Simulation summary

Compound, Symmetry, System, Method, Remark, Surface energy σ [J m⁻²]
orthorhombic Mg2Au (100), Pnma, "top layer Mg, then Mg and Au", DFT-r2SCAN, -, 0.94
hexagonal BaAgAs (11-22), P-6m2, -, DFT-r2SCAN, -, 0.65
tetragonal Pd4Au5 (110), I4/mmm, 12.0 Å thick film, HISS, doubtful: it includes the strain energy of another functional's geometry, 1.22
monoclinic CsAgS3 (110), C2/c, 10.3 Å thick film, r2SCAN+D3(BJ), doubtful: a label or description may not fit the structure that was computed, 0.31
rhombohedral In3Al2P4Sb (11-20), R3m, 8.3 Å thick film, r2SCAN+D4, doubtful: it includes the strain energy of another functional's geometry, 0.78
monoclinic tricalcium tungstate (10-1), P21/c, -, DFT-r2SCAN, perhaps lowered by a distortion, 1.23
trigonal TiNbCAs (11-20), P-3m1, 8.1 Å thick film, DFT-r2SCAN, -, 2.30
monoclinic strontium fluoroberyllate (001), P21/c, -, DFT-r2SCAN, -, 0.48
CaCr4C4, I4/m, (310) surface, DFT-r2SCAN, -, 1.94
tetragonal Au2InGaTe4 (001), I-4, -, DFT-r2SCAN, -, 0.10
monoclinic FrCuAs (010), C2/m, 6.2 Å thick film, DFT-PBEsol, -, 0.48
rhombohedral YCu3Au2 (02-21), R3m, -, DFT-r2SCAN, -, 1.43
orthorhombic ScPt2In2 (101), Pmmn, -, r2SCAN+rVV10, -, 1.31
monoclinic Ba3LaO4 (001), C2/m, -, DFT-r2SCAN, -, 0.44
Zr2CoGa3, P63/mmc, "(10-10) surface, 9.0 Å film", DFT-HSE06, doubtful: it includes the strain energy of another functional's geometry, 1.63
monoclinic MnRh2O4 (10-2), P2/m, -, r2SCAN+U, -, 1.07
HfTaGaC, P-3m1, "(11-20) surface, 7.9 Å film", SevenNet-0 (machine-learned potential), -, 2.02
hexagonal BaAuSb (10-12), P63/mmc, "top layer AuSb, then 2 Ba", r2SCAN+rVV10, -, 0.74
monoclinic MgAs2O6 (11-2), C2/c, -, DFT-r2SCAN, may be polar, 0.83
orthorhombic aluminum oxyfluoride (110), Pnma, -, r2SCAN+rVV10, -, 1.44
rhombohedral GaAlP2 (11-20), R-3m, 5.8 Å thick film, DFT-r2SCAN, -, 1.08
NiCu4Al5, C2/m, "(10-1) surface, no spin", DFT-r2SCAN, -, 1.55
hexagonal MoAl5 (11-22), P6322, -, DFT-r2SCAN, -, 1.64
tetragonal Ru2CoAl2 (001), I4/mmm, 21.1 Å thick film, DFT-PBEsol, -, 1.43
cubic FeRhSb (111), F-43m, -, DFT-r2SCAN, -, 1.26
orthorhombic MnFeGe (100), Pmmn, "top layer MnFeGe, then MnFeGe", DFT-r2SCAN, -, 1.49
Ba2PtZn, P63/mmc, (0001) surface, r2SCAN+rVV10, -, 0.30
NaCl-type barium oxide (210), -, "top layer BaO, then BaO", DFT-r2SCAN, -, 0.59
Ta9Ir8AuGa2Ge7, P3m1, (11-20) surface, DFT-r2SCAN, -, 2.55
L10 AgAu (001), -, -, DFT-r2SCAN, -, 1.06
orthorhombic SrCa2Te3 (001), Immm, 20.4 Å thick film, r2SCAN+D3(BJ), -, 0.85
monoclinic NdP5 (10-1), P21/m, -, DFT-r2SCAN, -, 0.78